Simulation summary

Within r2SCAN+rVV10, NO2AlF4 [P2_1/c, #14] is found to have a density of 2.93 g/cm³ and a cohesive energy (E_coh) of 4.42 eV per atom.
amorphous nickel-phosphorus (80 at.% Ni and 20 at.% P) was studied in r2SCAN meta-GGA (remark: a learned potential made the glass), where its density equals 8.182 g/cm³, its average coordination number equals 11.8, its mean nearest-neighbour bond distance equals 2.452 Å and its formation energy E_f equals -0.250 eV per atom.
ZnZr3O [Cmcm, #63] was studied in r2SCAN meta-GGA, where its density equals 6.96 g/cm³, its energy relative to competing phases equals -13 meV/atom, its cohesive energy (E_coh) equals 5.60 eV per atom and its density of states at the Fermi energy equals 0.63 per eV per atom.
Within r2SCAN+rVV10, InZn2AgTe4 [I-42m, #121] is found to have a density of 5.85 g/cm³, an energy relative to competing phases of 10 meV/atom and a cohesive energy (E_coh) of 2.82 eV per atom.
Within r2SCAN meta-GGA, PaTlO4 [I4_1/a, #88] is found to have a density of 10.24 g/cm³ and a cohesive energy (E_coh) of 5.85 eV per atom.
TiSe5 [Cmcm, #63] was studied in r2SCAN+rVV10, where its density equals 5.02 g/cm³, its energy relative to competing phases equals 5 meV/atom, its cohesive energy (E_coh) equals 3.71 eV per atom and its density of states at the Fermi energy equals 0.01 per eV per atom.
Within r2SCAN meta-GGA, CaSr2P2 [Cmc2_1, #36] is found to have a density of 3.06 g/cm³, an energy relative to competing phases of 21 meV/atom and a cohesive energy (E_coh) of 3.78 eV per atom.
amorphous Al0.38Nb0.11Te0.51Ox was studied in r2SCAN+rVV10 (remark: a learned potential made the glass), where its density equals 4.686 g/cm³, its elastic modulus equals 67.299 GPa, its average cation coordination equals 4.377, its mean nearest-neighbour bond distance equals 1.890 Å and its formation energy E_f equals -2.039 eV per atom.